Calculated properties

| Crystal | Space group | Functional | Result |
|---|---|---|---|
| ordered Si$_{0.5}$Ge$_{0.5}$ | R$\bar{3}$m | DFT-LDA | cell volume V (hexagonal axes) 251.4 Å³; number of atoms in the cell 12 |
| In$_4$SeS | P3m1 | DFT-LDA | volume of the unit cell 291.7 Å³; number of formula units Z 2; volume per atom 24.31 Å³ |
| Cu$_4$Te$_5$S | Pmmn | r²SCAN | cell volume 467.0 Å³; number of formula units Z 2 |
| strontium sulfate | Cmcm | HSEsol | unit cell volume (24 atoms) 341.3 Å³ |